lanthanum arsenate (LaAsO4) (I41/a), nitrogen-for-oxygen substitution by r2SCAN with HSE06 band edges => emission bandwidth at 300 K for electron capture by a center of charge 0 0.70 eV
ordered Zr0.5Ti0.5O2 (P2/c), nitrogen-for-oxygen substitution, 4g (0.26, 0.44, 0.99) by r2SCAN with HSE06 band edges (remark: further charges may be stable) => emission bandwidth at 300 K for electron capture by a center of charge 0 0.67 eV
pyrite-type MgSe2 (Pa-3), O on Se's site by r2SCAN with HSE06 band edges => PL band width W(300 K) for hole capture by the -2 state 0.39 eV
3C-SiC (F-43m), Li on Si's site by r2SCAN with HSE06 band edges (remark: further charges may be stable) => PL band width W(300 K) for hole capture by the -1 state 0.40 eV